Computed values

We ran PET-OMat-S (machine-learned potential) on tetragonal Ti2Fe2Rh2ZnAl (P-4m2) and found that its conventional cell volume is 106.6 Å³ and its number of formula units Z is 1. We ran r²SCAN+rVV10 on tetragonal CaPtN (P4/mmm) and found that its unit cell volume is 48.90 Å³ and its number of formula units Z is 1. We ran PET-MAD-S 1.6 (machine-learned potential) on orthorhombic BaMgSe2 (Pmmn) and found that its cell volume V is 231.0 Å³ and its number of atoms in the cell is 8. When orthorhombic Cd5ZnSTe5 (Pmm2) is calculated with PET-OMat-S (machine-learned potential), the unit cell volume is 399.9 Å³ and the number of formula units Z is 1. When Co2AlSi2 (P3m1) is calculated with r²SCAN, the cell volume V (Z = 1) is 60.15 Å³ and the volume per atom is 12.03 Å³. We ran vdW-DF on triclinic TiAgF6 (P-1) and found that its unit cell volume (8 atoms) is 116.6 Å³ and its volume per atom is 14.57 Å³. When tetragonal TlCuTe (P4/nmm) is calculated with r²SCAN, the cell volume is 160.9 Å³ and the number of atoms in the cell is 6. When RbCu2TeSe (I4mm) is calculated with r²SCAN, the unit cell volume (10 atoms) is 246.5 Å³ and the volume per atom is 24.65 Å³. When Cs2AlBS4 (P-1) is calculated with r²SCAN, the conventional cell volume (Z = 2) is 518.1 Å³. We ran r²SCAN on monoclinic W3RuP4 (Pm) and found that its cell volume is 114.6 Å³, its number of formula units Z is 1 and its volume per atom is 14.33 Å³. When rhombohedral ordered Ta1.5Nb1.5Ir (R32) is calculated with r²SCAN, the volume of the unit cell (hexagonal axes, 24 atoms) is 408.7 Å³. We ran r²SCAN on monoclinic Ga6SbAs5 (Cm) and found that its unit-cell volume is 576.5 Å³ and its number of formula units Z is 2.